Computed values

At the Boltzmann equation in PET-OMat, on a structure that the potential relaxed and DFT didn't level, trigonal Be₄YbCaAs₄ [P-3m1, trigonal] (temperature: 300, grain: 50) shows a mean phonon thermal conductivity κph at 300 K and 50 nm grain size from the Boltzmann transport equation with a machine-learned interatomic potential of 5.08 W/m·K.